* dicobalt phosphide (P4/nmm, #129): r²SCAN+rVV10 cell volume V (6 atoms) 64.38 Å³
* InAl5 (P4/mmm): PET-OMAD-S (machine-learned potential) cell volume V 106.7 Å³, number of atoms in the cell 6
* TiMoCN (R-3m): r²SCAN+SOC cell volume V (hexagonal axes) 239.8 Å³, number of atoms in the cell 24
* Na3GdI3Br3 (R3, #146): r²SCAN+rVV10 cell volume V (hexagonal axes) 1016 Å³, number of atoms in the cell 30, volume per atom 33.85 Å³
* lanthanum gallate (Imma, #74): r²SCAN+D4 cell volume V (Z = 4) 234.0 Å³, volume per atom 11.70 Å³
* La3AgSiS7 (P63): r²SCAN cell volume V (Z = 2) 553.7 Å³
* Mg17Sb4Te11 (Imm2): r²SCAN+rVV10 cell volume V 2067 Å³, number of atoms in the cell 64
* Hf2ZrCN2 (P3m1, #156): optB86b-vdW cell volume V 72.06 Å³, number of atoms in the cell 6
* lithium strontium molybdenum nitride (Li2SrMo2N4) (R-3m, #166): r²SCAN cell volume V (hexagonal axes) 277.3 Å³, number of formula units Z 3
* mercuric telluride (F-43m, #216): HSE cell volume V (8 atoms) 283.4 Å³
* CaZnTa2N2O4 (I-42m, #121): HSE cell volume V 234.1 Å³, number of formula units Z 2, volume per atom 11.70 Å³
* rubidium tetrachloroaurate (C2/c, #15): revPBE cell volume V 914.4 Å³, number of atoms in the cell 24, volume per atom 38.10 Å³